Computed values

When Sr₂PdGe (Amm2, No. 38) is calculated with DFT-r2SCAN, the unscreened plasma energy of free electrons is 2.84 eV, the least unscreened plasma energy over polarisations is 1.50 eV, the lowest plasmon is 6.92 eV, the sunlight absorbed by an opaque piece is 54 %, the daylight through a 10 nm film is 44 % and the width of hyperbolic range is 0.33 eV. When Co₂NiAl₃ (P4/mmm, No. 123) is calculated with DFT-r2SCAN, the unscreened plasma energy of free electrons is 4.58 eV, the lowest plasmon is 19.05 eV, the sunlight absorbed by an opaque piece is 45 %, the daylight through a 10 nm film is 35 % and the mean interband ε2 from 800 to 2500 nm is 23. We ran DFT-r2SCAN on Mg6Rh5Zn (Immm) and found that its unscreened plasma energy of free electrons is 4.79 eV, its least unscreened plasma energy over polarisations is 4.49 eV, its lowest plasmon is 14.85 eV, its plasmonic quality −ε1/ε2 at 633 nm is 0.53, its sunlight absorbed by an opaque piece is 35 % and its daylight through a 10 nm film is 28 %. We ran DFT-r2SCAN on NbMnB₄ (P6/mmm, No. 191) and found that its unscreened plasma energy of free electrons is 5.75 eV, its least unscreened plasma energy over polarisations is 5.41 eV, its lowest plasmon is 23.70 eV, its plasmonic quality −ε1/ε2 at 633 nm is 0.05, its sunlight absorbed by an opaque piece is 41 % and its daylight through a 10 nm film is 26 %. When Au₆ZnGa₂ (C2/m, No. 12) is calculated with DFT-r2SCAN, the unscreened plasma energy of free electrons is 6.02 eV, the least unscreened plasma energy over polarisations is 5.26 eV, the lowest plasmon is 11.10 eV, the plasmonic quality −ε1/ε2 at 633 nm is 1.4, the sunlight absorbed by an opaque piece is 22 % and the daylight through a 10 nm film is 25 %. When Mg₅Ir₃ (Cmmm, No. 65) is calculated with DFT-r2SCAN, the unscreened plasma energy of free electrons is 4.53 eV, the least unscreened plasma energy over polarisations is 3.19 eV, the lowest plasmon is 14.79 eV, the plasmonic quality −ε1/ε2 at 633 nm is 0.53, the sunlight absorbed by an opaque piece is 34 % and the daylight through a 10 nm film is 25 %. When Au2Ga (P21/m) is calculated with DFT-r2SCAN, the unscreened plasma energy of free electrons is 6.85 eV, the least unscreened plasma energy over polarisations is 6.56 eV, the plasmonic quality −ε1/ε2 at 633 nm is 0.53, the sunlight absorbed by an opaque piece is 27 %, the daylight through a 10 nm film is 22 % and the width of hyperbolic range is 0.00 eV. When AgAu₄Zn₈ (Pmm2, No. 25) is calculated with DFT-r2SCAN, the unscreened plasma energy of free electrons is 6.46 eV, the least unscreened plasma energy over polarisations is 4.84 eV, the lowest plasmon is 11.43 eV, the plasmonic quality −ε1/ε2 at 633 nm is 0.85, the sunlight absorbed by an opaque piece is 24 % and the daylight through a 10 nm film is 21 %. We ran DFT-r2SCAN on Ta₂Nb₃ (C2/m, No. 12) and found that its unscreened plasma energy of free electrons is 6.82 eV, its least unscreened plasma energy over polarisations is 6.52 eV, its lowest plasmon is 13.66 eV, its plasmonic quality −ε1/ε2 at 633 nm is 0.22, its sunlight absorbed by an opaque piece is 31 % and its daylight through a 10 nm film is 30 %. When Ca2Pd2Sn3 (C2/m) is calculated with DFT-r2SCAN, the unscreened plasma energy of free electrons is 4.46 eV, the least unscreened plasma energy over polarisations is 4.20 eV, the lowest plasmon is 12.80 eV, the plasmonic quality −ε1/ε2 at 633 nm is 0.22, the sunlight absorbed by an opaque piece is 41 % and the daylight through a 10 nm film is 29 %. We ran DFT-r2SCAN on BaAg2Al2 (P4/nmm) and found that its unscreened plasma energy of free electrons is 4.40 eV, its least unscreened plasma energy over polarisations is 3.61 eV, its lowest plasmon is 9.16 eV, its plasmonic quality −ε1/ε2 at 633 nm is 0.94, its sunlight absorbed by an opaque piece is 32 % and its daylight through a 10 nm film is 34 %. We ran DFT-r2SCAN on Ca₂Ni₃PdGe₄ (P4̄m2, No. 115) and found that its unscreened plasma energy of free electrons is 4.92 eV, its least unscreened plasma energy over polarisations is 3.64 eV, its lowest plasmon is 15.63 eV, its plasmonic quality −ε1/ε2 at 633 nm is 0.77, its sunlight absorbed by an opaque piece is 35 % and its daylight through a 10 nm film is 40 %. We ran DFT-r2SCAN on RhPdIn2 (P4/mmm) and found that its unscreened plasma energy of free electrons is 5.99 eV, its least unscreened plasma energy over polarisations is 5.41 eV, its lowest plasmon is 11.82 eV, its plasmonic quality −ε1/ε2 at 633 nm is 0.22, its sunlight absorbed by an opaque piece is 40 % and its daylight through a 10 nm film is 43 %. We ran DFT-r2SCAN on Ta2CuAu (Pmm2) and found that its unscreened plasma energy of free electrons is 4.28 eV, its least unscreened plasma energy over polarisations is 3.44 eV, its lowest plasmon is 16.44 eV, its sunlight absorbed by an opaque piece is 45 %, its daylight through a 10 nm film is 18 % and its width of hyperbolic range is 0.00 eV. We ran DFT-r2SCAN on Sc₃HfAu₄ (R3̄m, No. 166) and found that its unscreened plasma energy of free electrons is 4.75 eV, its least unscreened plasma energy over polarisations is 4.62 eV, its lowest plasmon is 12.15 eV, its plasmonic quality −ε1/ε2 at 633 nm is 0.35, its sunlight absorbed by an opaque piece is 43 % and its daylight through a 10 nm film is 55 %. When Ta2Nb5Ni6 (R-3m) is calculated with DFT-r2SCAN, the unscreened plasma energy of free electrons is 2.78 eV, the least unscreened plasma energy over polarisations is 2.69 eV, the lowest plasmon is 19.33 eV, the plasmonic quality −ε1/ε2 at 633 nm is 0.12, the sunlight absorbed by an opaque piece is 35 % and the daylight through a 10 nm film is 16 %.